Computed values

crystal; space group; functional; result
Mg5Ag2Ga2; C2/m; r²SCAN; "interband ε2 (0.5 eV) 81; interband ε2 (0.75 eV) 70; interband ε2 (1 eV) 54; interband ε2 (1.25 eV) 48; interband ε2 (1.5 eV) 36; interband ε2 (2 eV) 29"
Ba5Rh3; P63/mcm; r²SCAN; "interband ε2 (3 eV) 10; interband ε2 (5 eV) 3.1"
LiYPt₂Ge₂; P3̄m1; r²SCAN; "interband ε2 (0.5 eV) 30; interband ε2 (0.75 eV) 29; interband ε2 (1 eV) 21; interband ε2 (1.25 eV) 12; interband ε2 (1.5 eV) 14; interband ε2 (2 eV) 10"
V₆AuSn; Pm3̄; r²SCAN; "interband ε2 (0.5 eV) 65; interband ε2 (0.75 eV) 50; interband ε2 (1 eV) 38; interband ε2 (1.25 eV) 40; interband ε2 (1.5 eV) 37; interband ε2 (2 eV) 27"
NiCu₃; R3̄m; r²SCAN; "interband ε2 (3 eV) 8.4; interband ε2 (5 eV) 5.9"
Ti₂Rh₂In₃; R3̄m; r²SCAN; "interband ε2 (3 eV) 16; interband ε2 (5 eV) 10"
Rh2AgB; R3m; r²SCAN; "interband ε2 (0.5 eV) 53; interband ε2 (0.75 eV) 38; interband ε2 (1 eV) 29; interband ε2 (1.25 eV) 23; interband ε2 (1.5 eV) 18; interband ε2 (2 eV) 13"
HfSi2; P6222; r²SCAN; "interband ε2 (3 eV) 21; interband ε2 (5 eV) 16"
Y3Ni2Al9; Immm; r²SCAN; "interband ε2 (0.5 eV) 34; interband ε2 (0.75 eV) 30; interband ε2 (1 eV) 29; interband ε2 (1.25 eV) 27; interband ε2 (1.5 eV) 30; interband ε2 (2 eV) 23"
Ca₅Pd₂Sb; I4/mcm; r²SCAN; "interband ε2 (3 eV) 8.3; interband ε2 (5 eV) 4.5"
WRu₂P; P4/mmm; r²SCAN; "interband ε2 (3 eV) 23; interband ε2 (5 eV) 15"
HfTiZn₂; P4/mmm; r²SCAN; "interband ε2 (3 eV) 12; interband ε2 (5 eV) 8.1"
scandium; P6₃/mmc; r²SCAN; "interband ε2 (3 eV) 9.7; interband ε2 (5 eV) 2.8"
Mg₂RhZn₃; R3̄m; r²SCAN; "interband ε2 (0.5 eV) 42; interband ε2 (0.75 eV) 33; interband ε2 (1 eV) 31; interband ε2 (1.25 eV) 28; interband ε2 (1.5 eV) 23; interband ε2 (2 eV) 17"
Sr₃Ga₃Al₈; Immm; r²SCAN; "interband ε2 (0.5 eV) 93; interband ε2 (0.75 eV) 43; interband ε2 (1 eV) 35; interband ε2 (1.25 eV) 26; interband ε2 (1.5 eV) 26; interband ε2 (2 eV) 28"
Ca₃Pd₂Pt; Cmmm; r²SCAN; "interband ε2 (3 eV) 5.2; interband ε2 (5 eV) 3.5"
HfPd₂Zn₂; C2/c; r²SCAN; "interband ε2 (0.5 eV) 63; interband ε2 (0.75 eV) 47; interband ε2 (1 eV) 32; interband ε2 (1.25 eV) 30; interband ε2 (1.5 eV) 28; interband ε2 (2 eV) 21"
Ag₅Al₃; Pmm2; r²SCAN; "interband ε2 (0.5 eV) 77; interband ε2 (0.75 eV) 57; interband ε2 (1 eV) 47; interband ε2 (1.25 eV) 31; interband ε2 (1.5 eV) 25; interband ε2 (2 eV) 14"
V₄InAl; P4/mmm; r²SCAN; "interband ε2 (0.5 eV) 16; interband ε2 (0.75 eV) 21; interband ε2 (1 eV) 14; interband ε2 (1.25 eV) 24; interband ε2 (1.5 eV) 31; interband ε2 (2 eV) 25"
La₃Mg₇Al₄; C2/m; r²SCAN; "interband ε2 (3 eV) 9.5; interband ε2 (5 eV) 4.8"
YbCuW₂O₈; P2/c; r²SCAN; "interband ε2 (3 eV) 4.1; interband ε2 (5 eV) 3.9"
Pd₆CuGa; P4/mmm; r²SCAN; "interband ε2 (3 eV) 9.8; interband ε2 (5 eV) 6.4"
BaRhInSn; R3m; r²SCAN; "interband ε2 (0.5 eV) 29; interband ε2 (0.75 eV) 31; interband ε2 (1 eV) 22; interband ε2 (1.25 eV) 13; interband ε2 (1.5 eV) 12; interband ε2 (2 eV) 11"
Ca₅LaAu₆; Cmmm; r²SCAN; "interband ε2 (0.5 eV) 76; interband ε2 (0.75 eV) 25; interband ε2 (1 eV) 12; interband ε2 (1.25 eV) 7.4; interband ε2 (1.5 eV) 6.2; interband ε2 (2 eV) 4.7"
ZrPd₃Au₃; P6₃/m; r²SCAN; "interband ε2 (3 eV) 16; interband ε2 (5 eV) 8.2"
Mg₅Zr; P4/mmm; r²SCAN; "interband ε2 (0.5 eV) 38; interband ε2 (0.75 eV) 48; interband ε2 (1 eV) 71; interband ε2 (1.25 eV) 66; interband ε2 (1.5 eV) 41; interband ε2 (2 eV) 27"